Simulation summary

Task: estimate the hybrid DFT (HSE06) result for a Se self-interstitial ($\mathrm{Se_{i}}$) in Cd$_3$ZnSe$_4$ in P$\bar{4}$3m.
Answer: trap level E$_t$ − E$_v$ (0/+) 0.39 eV and trap depth E$_c$ − E$_t$ (0/+) 1.31 eV